a-Y0.9La0.1O1.5 on top of Si3Ge by r2SCAN with hybrid band edges (remark: a learned potential made the glass; this method failed its lab check) => barrier height for electrons going from Si3Ge to Y0.9La0.1O1.5 1.807 eV, barrier height for holes going from Si3Ge to Y0.9La0.1O1.5 2.84 eV
Sr2LaPd9 (P63/mmc) by DFT-r2SCAN => volume-specific absorption cross-section σ_abs/V of a small sphere in H₂O (400–700 nm) 17 μm²/μm³, volume-specific absorption cross-section σ_abs/V of a small sphere in H₂O (700–1350 nm) 4.9 μm²/μm³